* Cu3Au-type Mn₃Ge, uniaxially strained by -1.2% along [001]: HSE06 (remark: doubtful) lowest Γ-point phonon frequency excluding acoustic modes (imaginary reported as negative) 151.0 cm-1
* Hf₃Ru₂Cu (P4/mmm, no. 123): MACE-MPA-0 (machine-learned potential) lowest Γ-point phonon frequency excluding acoustic modes (imaginary reported as negative) 56.15 cm-1
* CsLiGeF₆ (P312, no. 149), +3% biaxial strain parallel to (0001): SevenNet-l3i5 (machine-learned potential) lowest Γ-point phonon frequency excluding acoustic modes (imaginary reported as negative) 47.35 cm-1
* CuAuZnSiSe4 (I-4): r2SCAN lowest Γ-point phonon frequency excluding acoustic modes (imaginary reported as negative) 14.68 cm-1
* CaMg₅As₄ (P3̄m1, no. 164): LDA lowest Γ-point phonon frequency excluding acoustic modes (imaginary reported as negative) 66.13 cm-1
* MnIn (P6/mmm), +2% uniaxial strain along [11-20], other dimensions held: r2SCAN lowest Γ-point phonon frequency excluding acoustic modes (imaginary reported as negative) 56.43 cm-1
* RbBa₂TaO₅ (Immm, no. 71): HSE06 lowest Γ-point phonon frequency excluding acoustic modes (imaginary reported as negative) 52.12 cm-1
* ordered CdS₀.₂Te₀.₈ (R3m, no. 160), uniaxially strained by +1.6% along [11̄00]: Stillinger-Weber (force field) lowest Γ-point phonon frequency excluding acoustic modes (imaginary reported as negative) 31.64 cm-1
* LiAuSi₂ (P6̄m2, no. 187): PBEsol (remark: doubtful) lowest Γ-point phonon frequency excluding acoustic modes (imaginary reported as negative) 68.38 cm-1
* NaIn2I3 (Immm): MACE-MPA-0 (machine-learned potential) lowest Γ-point phonon frequency excluding acoustic modes (imaginary reported as negative) 21.89 cm-1
* Fe₆Al₃VSi₂ (Cmmm, no. 65), uniaxially strained by -0.8% along [001]: PBEsol lowest Γ-point phonon frequency excluding acoustic modes (imaginary reported as negative) 185.0 cm-1
* K₂TlPO₄ (Imm2, no. 44): PBEsol lowest Γ-point phonon frequency excluding acoustic modes (imaginary reported as negative) 28.20 cm-1, mean clamped-ion dielectric constant 3.245, zero-frequency electronic refractive index (directional average) 1.802